1. B2 RuTa (space group Pm-3m): DFT-LDA unit cell volume 30.26 Å³, number of formula units Z 1
2. Al2Ge3Li2O12Si (space group P1): DFT (PBE) unit cell volume 215.8 Å³, number of formula units Z 1, volume per atom 10.79 Å³
3. CdSeTe4Zn4 (space group R3m): Stillinger-Weber (force field) unit cell volume (hexagonal axes, 30 atoms) 845.5 Å³
4. Al4O8Si (space group C2/m): r2SCAN meta-GGA volume of the conventional unit cell (Z = 2) 246.9 Å³
5. AsNiP (space group P2_13): r2SCAN meta-GGA unit cell volume 175.2 Å³, number of formula units Z 4, volume per atom 14.60 Å³
6. GaLi2Pt (space group F-43m): rSCAN conventional cell volume 217.8 Å³, number of formula units Z 4
7. Ga2MgN4Si (space group Pmn2_1): r2SCAN meta-GGA cell volume V 175.7 Å³, number of atoms in the cell 16, volume per atom 10.98 Å³
8. KLi2Sb (space group R3m): DFT-LDA cell volume V (hexagonal axes) 339.4 Å³, number of formula units Z 3
9. cubic HfO2 (space group Fm-3m): DFT (PBE) unit cell volume (Z = 4) 132.2 Å³
10. Cu3Au-type HfIr3: HSE12s conventional cell volume 60.37 Å³, number of formula units Z 1, volume per atom 15.09 Å³
11. L21 AlFe2Ta: PET-OMat-S (machine-learned potential) unit cell volume (16 atoms) 205.6 Å³, volume per atom 12.85 Å³
12. KS2Sc (space group R-3m): r2SCAN+rVV10 unit-cell volume (hexagonal axes) 271.8 Å³, number of atoms in the cell 12
13. antimony monoiodide (space group C2/m): r2SCAN+rVV10 volume of the unit cell (16 atoms) 616.0 Å³, volume per atom 38.50 Å³
14. tetravanadium heptoxide (space group P-1): LAK cell volume V (22 atoms) 227.5 Å³
15. zinc telluride (space group P4/nmm): r2SCAN+D4 cell volume 112.0 Å³, number of formula units Z 2
16. AsB3P2 (space group P3m1): r2SCAN meta-GGA conventional cell volume 73.89 Å³, number of atoms in the cell 6